| compound | symmetry | theory | theoretical bandgap [eV] |
|---|---|---|---|
| MgFeVP$_4$O$_{14}$ | P1, triclinic | HSE06 | 2.91 |
| Al$_2$MgSeSTe$_2$ | P1, triclinic | r2SCAN+SOC | 2.29 |